Computed values

| Formula | Space group | System | experimental value | Theory | Remark | Result |
|---|---|---|---|---|---|---|
| Y2CuGe4O12 | P-1 | - | - | hybrid DFT (HSE06) | - | max abs(m) in Cu atomic spheres 0.77 μ_B |
| Ba₂P₃ | P2₁/c | - | - | r2SCAN+rVV10 | - | electron effective mass along b 1.3 m_e; effective mass of electrons at an angle of 3° to the crystallographic a axis 1.6 m_e; electron effective mass at 3° from the normal to the ab plane 3.0 m_e |
| Cs2CaMgAs2 | Ibam | - | - | r2SCAN + SOC | - | r2SCAN E_g w/ SOC 1.68 eV |
| CaGe2O5 | Pbam | N on O's site, site 4h at 0.16 0.07 0.5 | - | r2SCAN with HSE06 band edges | further charges may be stable | (0/-1) charge transition level above the VBM 2.62 eV; (0/-1) charge transition level below the CBM 2.26 eV |
| PtVSbS₆ | P1̄ | - | - | HSE06+D3 | - | largest local moment 1.70 μ_B; magnetization 0.00 T; energy of the lowest non-ferromagnetic order relative to the ferromagnetic state -11 meV per magnetic atom |
| Ca₂Ni₃PdSn₄ | P4̄m2 | - | - | DFT (r2SCAN) | - | interband part of Im ε(ω) at a photon energy of 3 eV 7.6; interband part of Im ε(ω) at a photon energy of 5 eV 6.2 |
| PtSeS | P3m1 | - | - | r2SCAN + SOC | The undoped crystal's own electrons and holes change the coefficient by 10 μV/K or more up to 10¹⁸ per cm³ at 300 K, up to 10¹⁹ at 600 K and up to 10²⁰ at 900 K, and the second set's often at heavier doping and lower temperature too. Those values, of which some even have their sign reversed, hang on the gap, and on giving electrons and holes the same relaxation time. r2SCAN usually makes a gap too narrow. HSE06 gives these bands a gap of 0.58 eV | thermopower S (undoped, a direction, 300 K) -343 μV K⁻¹; thermopower S (undoped, a direction, 600 K) -184 μV K⁻¹; thermopower S (undoped, a direction, 900 K) -122 μV K⁻¹; undoped c-axis Seebeck coefficient at room temperature -74 μV K⁻¹; undoped c-axis Seebeck coefficient at 600 K -89 μV K⁻¹; undoped c-axis Seebeck coefficient at 900 K -94 μV K⁻¹ |
| SrRhPd₂B | P4/mmm | - | - | DFT (r2SCAN) | - | absolute value of eQV_zz/h at the boron nucleus 0.373 MHz; highest ν_NQR(B) 0.186 MHz |
| wurtzstannite Cu₂ZnSnS₄ | - | Cu 2p core-level photoemission, reference: copper, in space group 225 | - | DFT (r2SCAN) | - | VBM-referenced binding energy (BE) 932.31 eV; core-level shift -0.39 eV; initial-state term of the binding energy shift ΔE_B -1.30 eV; core-level shift due to final-state effects 0.92 eV |
| CsIr(SO₄)₂ | C2/m | - | - | hybrid DFT (HSE06) | - | calculated band gap 3.66 eV |
| MgMnTe2 | P-4m2 | - | - | hybrid DFT (HSE06) | - | calculated band gap 3.25 eV |
| Hf₂Ti₂SSe₇ | P3m1 | - | - | DFT (r2SCAN) | doubtful: the gap is so narrow that the bands may be crossed or inverted | calculated E_g (direct) 0.314 eV |
| CsSmZnTe₃ | Cmcm | at 300 kelvin | - | r2SCAN+rVV10 | - | lattice contribution to the thermal conductivity 1.0 W m⁻¹ K⁻¹; lattice thermal conductivity κ_l in the absence of isotopic disorder 1.0 W m⁻¹ K⁻¹; polycrystalline lattice thermal conductivity (100 nm grain size) 0.83 W m⁻¹ K⁻¹; lattice contribution to the thermal diffusivity 0.91 mm²/s; C_V 1.11 MJ/(m³ K); anharmonic linewidth/frequency (heat-capacity-weighted, %) 2.6 |
| CuCd₂Zn₃O₆ | R3 | - | - | DFT (PBEsol) | - | min. optical phonon freq. at Γ (imag. as negative) 62.31 cm-1 |
| GaTi₂S₄ | Fd3̄m | - | - | DFT (r2SCAN) | - | mean atoms-in-molecules (AIM) basin volume for Ga 13.1 Å3; mean atoms-in-molecules (AIM) basin volume for Ti 10.0 Å3; mean atoms-in-molecules (AIM) basin volume for S 24.7 Å3 |
| BaMg₂Au₂ | I4/mmm | - | - | DFT (r2SCAN) | - | resistivity ρ at 300 K 15.0 uOhm cm |
| MgPd2In4 | R-3m | - | - | DFT (r2SCAN) | - | interband part of Im ε(ω) at a photon energy of 3 eV 7.2; interband part of Im ε(ω) at a photon energy of 5 eV 4.3 |
| CrSbO4 | Cmmm | - | - | r2SCAN+U | - | avg. on-site spring constant k of Cr 358 N/m; avg. on-site spring constant k of Sb 575 N/m; avg. on-site spring constant k of O 262 N/m |
| Sb₂O₅ | C2/c | - | - | DFT (r2SCAN) | - | pressure coefficient of the band gap dE_g/dP 43.8 meV/GPa; calculated band-gap deformation potential dE_g/d ln V -6.58 eV; calculated dE_g^dir/d ln V -6.66 eV; K 150 GPa |
| monoclinic ZrO₂ | P2₁/c | chlorine on the oxygen site, reduced coordinates (0.43, 0.17, 0.66), position 4e | - | r2SCAN with HSE06 band edges | further charges may be stable | zero-phonon line for hole capture in charge state 0 4.81 eV; Franck-Condon shift d_FC for capture of a hole by a center of charge 0 0.73 eV; average phonon energy ⟨ħω⟩ for hole trapping at a defect of charge 0 67 meV; lower limit of the Huang-Rhys parameter for hole capture at q = 0 10.9; classical hole capture barrier (q = 0) 5.73 eV; emission maximum assuming radiative hole capture by a center of charge 0 4.08 eV |
| zincblende SiGe | F4̄3m | boron on the silicon site adjacent to gallium on the silicon site, atomically ordered alloy | - | hybrid DFT (HSE06) | B_Si–Ga_Si(-2) can rearrange into a lower defect; B_Si(-1) can rearrange into a lower defect | pair binding energy for B_{Si}⁻¹ + Ga_{Si}⁻¹ -> (B_{Si}-Ga_{Si})⁻² (energy cost of separating the pair) -0.27 eV |
| corundum-type V₂O₃ | - | - | V2O3 (phase not stated): band gap = 0.6 eV (approximate, insulating phase below about 150 K) | hybrid DFT (HSE06) | doubtful | calculated band gap 0.71 eV |
| BeZn3Al4Sb4Te4 | Pm | - | - | hybrid DFT (HSE06) | - | calculated band gap 2.10 eV |
| cubic diamond (C) | - | substitutional aluminum atom adjacent to a substitutional oxygen atom | - | hybrid DFT (HSE06) | Al_C–O_C(-3) may not be converged; at or just beyond a band edge in HSE06 | (-2/-3) charge transition level above the VBM 5.37 eV; (-2/-3) charge transition level below the CBM -0.07 eV |